amorphous Al0.6Zr0.4O1.03N0.44 on 4H-SiC was studied in r²SCAN with hybrid band edges (remark: a learned potential made the glass), where its VBO (barrier for holes) equals 1.36 eV.

Within r²SCAN with hybrid band edges, the a-Al0.6La0.4O1.5/GaN interface (remark: a learned potential made the glass) is found to have a VBO (barrier for holes) of 0.948 eV.

a-HfSiO4 with a crystalline Nb3Au overlayer was studied in r²SCAN with HSE06 band edges (remark: a learned potential made the glass; doubtful), where its Schottky barrier to the valence band equals 4.475 eV.

crystalline Hf3Ta on amorphous HfSiO4 with 7 O/nm² between them was studied in r²SCAN with HSE06 band edges (remark: a learned potential made the glass; doubtful), where its Schottky barrier to the valence band equals 4.654 eV.

a-ZrO2 with a CdTa overlayer was studied in r²SCAN with HSE06 band edges (remark: a learned potential made the glass; doubtful), where its Schottky barrier to the valence band equals 4.066 eV.

Within r²SCAN with HSE06 band edges, a-HfO2 with a crystalline PtTa overlayer, with 4.5 O/nm² at the interface (remark: a learned potential made the glass; doubtful) is found to have a Schottky barrier to the valence band of 3.491 eV.

Within r²SCAN with HSE06 band edges, largely disordered RuZr on amorphous HfO2 with 4.5 O/nm² between them (remark: a learned potential made the glass; doubtful) is found to have a Schottky barrier to the valence band of 4.061 eV.

TiY on amorphous SiO2 was studied in r²SCAN with HSE06 band edges (remark: a learned potential made the glass; doubtful), where its Schottky barrier to the valence band equals 6.091 eV.

Within r²SCAN with HSE06 band edges, a-ZrO2 with a crystalline ZrN overlayer, with 7 O/nm² at the interface (remark: a learned potential made the glass; doubtful) is found to have a Schottky barrier to the valence band of 3.437 eV.

Within r²SCAN with HSE06 band edges, a-Al2O3 with a largely disordered La3Ir overlayer, with 2 O/nm² at the interface (remark: a learned potential made the glass; doubtful) is found to have a Schottky barrier to the valence band of 5.364 eV.

a β-Ta2N(11-2-1) contact on cubic PbSe(110) was studied in r²SCAN+rVV10 with HSE06 band edges (remark: this method failed a lab check: a barrier's change between two metals on one substrate), where its Schottky barrier to the valence band equals 0.415 eV.

Within r²SCAN with HSE06 band edges, a-HfO2 with a Cd overlayer (remark: a learned potential made the glass; doubtful) is found to have a Schottky barrier to the valence band of 4.003 eV.